According to DFT (LDA), tetragonal SnPd2Au (I-4m2, #119) has a volume of the conventional unit cell of 129.0 Å³ and a number of atoms in the cell of 8.
According to DFT (r2SCAN), inverse perovskite SrLiH3 (Pm-3m, #221) has a volume of the unit cell of 54.65 Å³, a number of atoms in the cell of 5 and a volume per atom of 10.93 Å³.
At the CHGNet 0.3.0 (machine-learned potential) level, antifluorite K2Te shows a volume of the unit cell (Z = 4) of 564.1 Å³.
According to r²SCAN+U, monoclinic PtCoSr3O5 (C2/c, #15) has a conventional cell volume (40 atoms) of 580.4 Å³.
According to DFT (PBEsol), trigonal In3Ag5Au4 (P3m1, #156) has a unit cell volume (12 atoms) of 214.6 Å³ and a volume per atom of 17.89 Å³.
At the DFT (PBEsol) level, cubic IrCr3 (Pm-3n, #223) shows a cell volume V (Z = 2) of 96.79 Å³.
At the DFT (r2SCAN) level, CaAl2S4 (Fddd) shows a unit cell volume of 4908 Å³ and a number of atoms in the cell of 224.
According to DFT (PBE), tetragonal NiPt2Fe (P4/mmm, #123) has a unit cell volume (Z = 1) of 54.77 Å³.